Calculated properties

r2SCAN+rVV10 run on Ca3Bi2O(021) slab (space group Cmcm), top layer Bi, then Ca finished: WF = 3.94 eV
HSE06 run on CaB2C2 (space group I4/mcm) finished: computed band gap = 1.00 eV
HSE06 run on Nb4XeF22 (space group P1) finished: computed band gap = 5.20 eV
r2SCAN+U run on BaCrxCo1−xP2O7 (x = 0.25) (space group P-1), random-alloy phase finished: alloy mixing energy E_mix = 1.4 meV atom⁻¹, interaction parameter Ω = 0.080 eV per shared site, total spin moment per atom = 0.00 μ_B/atom, theoretical density = 4.23 g/cc, excess volume relative to Vegard's law = 0.1 %
r2SCAN+U run on nickel chromate (NiCrO4) (space group Cmcm), at 300 K finished: lattice thermal conductivity (k_L) = 13 W m⁻¹ K⁻¹, isotopically pure κ_ph = 13 W m⁻¹ K⁻¹, phonon thermal conductivity κ_ph in grains of size 100 nm = 7.9 W m⁻¹ K⁻¹, phonon thermal diffusivity = 4.9 mm²/s, isochoric heat capacity per unit volume = 2.58 MJ/(m³ K), heat-capacity-weighted anharmonic linewidth-to-frequency ratio in percent = 1.2
r2SCAN run on Zr5Ni4Al (space group P4/m) finished: worst-axis ρ_0λ = 27.0 ×10⁻¹⁶ Ω m²
r2SCAN run on Zn4P6N12Se (space group I-43m) (remark: signs depend on the cell's orientation) finished: ionic Pockels coefficient r41 = -0.13 pm/V
r2SCAN run on Mg2TiIr5Si2 (space group P4/mbm) finished: bare Drude plasma energy = 4.13 eV, smallest principal Drude plasma energy ħω_p = 1.78 eV, energy of the lowest-lying plasmon = 20.98 eV, solar-weighted absorptance of an optically thick sample = 43 %, luminous transmittance T_lum for a 10 nm thin film = 23 %, width of the energy range where the principal components of Re ε differ in sign = 0.00 eV
Ziman's formula (on r2SCAN's electron-phonon coupling, with PBEsol's spin-orbit correction) run on zirconium tin carbide MAX phase finished: phonon-limited TCR at room temperature (r2SCAN, including any SOC correction) = 0.384 % per K
r2SCAN run on Ta4NbW4 (space group I4/mmm) finished: real part of the relative permittivity at 633 nm = -1.2, imaginary dielectric function ε_2(633 nm) = 20
r2SCAN run on Cu2In2Sn (space group C2/c) finished: ε_2 at 0.5 eV excluding the intraband (Drude) term = 127, ε_2 at 0.75 eV excluding the intraband (Drude) term = 86, ε_2 at 1 eV excluding the intraband (Drude) term = 70, ε_2 at 1.25 eV excluding the intraband (Drude) term = 59, ε_2 at 1.5 eV excluding the intraband (Drude) term = 47, ε_2 at 2 eV excluding the intraband (Drude) term = 27
r2SCAN run on MnFeHfN3 (space group Pmn2_1) finished: cell volume per atom = 11.6 Å³/atom
r2SCAN+rVV10 run on RbEuPS4 (space group P2_1/m) finished: fully spin-polarised energy range at the top of the valence band = 2.45 eV, energy separation between the spin-up and spin-down conduction band minima = 0.01 eV
r2SCAN+rVV10 run on KHgAs (space group P6_3/mmc) finished: reflection dip wavelength λ_dip = 720 nm, reflectance at the dip minimum = 28 %
r2SCAN+rVV10 run on InGeS3 (space group R-3), temperature: 300 finished: κ_L along the highest-κ direction at room temperature (r2SCAN, BTE) = 7.41 W m⁻¹ K⁻¹, isotropic average of the lattice thermal conductivity tensor at room temperature without isotopic disorder (phonon Boltzmann equation, r2SCAN meta-GGA) = 5.58 W m⁻¹ K⁻¹, relative weight of four-phonon processes in the scattering of heat-conducting phonons at room temperature (r2SCAN Boltzmann transport) = 6.5 %, Λ at κ_cum/κ_L = 0.5 (r2SCAN phonon BTE, 300 K) = 62.0 nm, κ_lat along the a axis at room temperature from the phonon Boltzmann equation in r2SCAN = 7.41 W m⁻¹ K⁻¹, lattice thermal conductivity along the b axis at room temperature (BTE, r2SCAN) = 7.41 W m⁻¹ K⁻¹
SCAN run on YScIrNi (space group F-43m) finished: N(E) within ~0.2 eV of E_F = 0.524 states/eV per atom, Fermi velocity averaged over the Fermi surface = 6.036 10⁵ m/s
r2SCAN with HSE06 band edges run on hexagonal gallium sesquisulfide, substitutional Ni on the Ga site (Ni_{Ga}), site 6a at 0.02 0.36 0.66 finished: (+/0) defect level above the top of the valence band = 0.14 eV, (+/0) defect level below the bottom of the conduction band = 2.78 eV, (0/−) defect level above the top of the valence band = 0.85 eV, (0/−) defect level below the bottom of the conduction band = 2.07 eV, (−/2−) defect level above the top of the valence band = 2.40 eV, (−/2−) defect level below the bottom of the conduction band = 0.52 eV
r2SCAN run on ordered Ba1.5Sr0.5HfS4 (space group C2) finished: minimum optical phonon frequency ω_min at the Γ point (imaginary modes negative) = 49.57 cm⁻¹, relative permittivity ε_r (electronic contribution, averaged over directions) = 4.378, polarization-averaged long-wavelength refractive index = 2.092
HSE06 + SOC run on Rb2PdI2Br4 (space group I4/mmm) finished: 600 K intrinsic carrier concentration = 1.5e+16 cm^-3, 900 K intrinsic carrier concentration = 5.1e+17 cm^-3
r2SCAN with HSE06 band edges run on Ba2MgB6O12 (space group R-3), Cr on Mg's site (remark: further charges may be stable) finished: number of unpaired electrons (q = +2) = 2, number of unpaired electrons (q = +1) = 3, number of unpaired electrons (q = 0) = 4, number of unpaired electrons (q = -2) = 4, number of unpaired electrons (q = -3) = 3
r2SCAN with HSE06 band edges run on 6H-silicon carbide (space group P6_3mc), C interstitial (C_{i}) finished: zero-phonon line (ZPL) for electron capture at q = +2 = 1.76 eV, structural relaxation energy after a defect of charge +2 captures an electron = 0.43 eV, mean phonon energy ħω for electron capture at q = +2 = 107 meV, lower limit on the Huang–Rhys factor for electron capture by a center of charge +2 = 4.1, classical activation energy for non-radiative electron capture by a centre of charge +2 = 1.01 eV, peak photon energy emitted if electron capture by the +2 charge state is radiative = 1.33 eV
r2SCAN run on Y2RuSnC (space group P4/mmm) finished: electric field gradient (EFG) V_zz at yttrium nuclei = -14.1 ×10²¹ V/m², EFG asymmetry parameter η at the Y site = 0.63, electric field gradient (EFG) V_zz at ruthenium nuclei = -19.6 ×10²¹ V/m², EFG asymmetry parameter η at the Ru site = 0.00, Ru NQCC (absolute value) = 218 MHz, highest Ru NQR frequency = 65.4 MHz
HSE06 run on Li2BaY2Sc2Te6 (space group R-3m) finished: formation energy per atom = -1.39 eV/atom
r2SCAN+U run on NiSbO2 (space group C2221) finished: elastic constant C44 = 38.3 GPa, elastic constant C55 = 59.3 GPa, elastic constant C66 = 17.6 GPa
PET-MAD-S 1.6 (machine-learned potential) run on NbWTiC3 (space group P3m1) finished: single-crystal elastic constant C44 = 63.62 GPa, polycrystalline Poisson's ratio ν (Hill average) = 0.351, longitudinal sound velocity v_l (polycrystalline) = 6.189 km/s, polycrystalline transverse sound velocity = 2.967 km/s, Debye temperature from elastic constants = 418.5 K
r2SCAN run on Hf4ZrC4 (space group P-1) finished: rigidity modulus = 153 GPa, elastic modulus = 366 GPa
HSE06+D3 run on H3S2 (space group P1), at 1.5 GPa finished: minimum optical phonon frequency ω_min at the Γ point (imaginary modes negative) = 53.44 cm⁻¹
PET-OMAD-S (machine-learned potential) run on Ba5Te3SSe (space group Cm), +3.6% shear strain between [001] and [010] (remark: without LO-TO splitting) finished: highest phonon wavenumber at q = 0 (without LO–TO splitting) = 174 cm⁻¹
r2SCAN+rVV10 run on La5Ag2Sb (space group I4/mcm), neutral Sb vacancy defect (Vac_{Sb}) finished: net magnetic moment of the vacancy supercell relative to the pristine supercell = -3.11 μ_B
r2SCAN + SOC run on AgCuZnSnTe4 (space group I-4), electrons (remark: The undoped crystal's own electrons and holes change the coefficient by 10 μV/K or more up to 10¹⁹ per cm³ at 300 K, up to 10²⁰ at 600 K and up to 10²⁰ at 900 K, and the second set's often at heavier doping and lower temperature too. Those values hang on the overlap, and on giving electrons and holes the same relaxation time. r2SCAN can close a real gap. HSE06 gives these bands a gap of 0.24 eV) finished: Seebeck coefficient at room temperature and a carrier concentration of 1e+18 cm⁻³ = -18 μV K⁻¹, Seebeck coefficient at room temperature and a carrier concentration of 1e+19 cm⁻³ = -25 μV K⁻¹, Seebeck coefficient at room temperature and a carrier concentration of 1e+20 cm⁻³ = -54 μV K⁻¹, Seebeck coefficient at room temperature and a carrier concentration of 1e+21 cm⁻³ = -23 μV K⁻¹
r2SCAN run on NaCaAuHgAs2 (space group P2_1/m) finished: rigidity modulus = 21 GPa, elastic modulus = 53 GPa
r2SCAN+rVV10 run on CdBi2 (space group I4/mmm) finished: cell volume per atom = 31.2 Å³/atom